When Cl2Cu2IRb [P2_1/m] is calculated with r²SCAN+rVV10, the electric field gradient Vzz at Rb is 1.69 ×10²¹ V/m², the EFG asymmetry parameter η at the Rb site is 0.02, the absolute value of the nuclear quadrupole coupling constant of rubidium is 5.44 MHz, the highest zero-field quadrupole resonance frequency of the Rb nuclei is 2.72 MHz, the electric field gradient Vzz at Cu is 2.65 ×10²¹ V/m² and the EFG asymmetry parameter η at the Cu site is 0.55.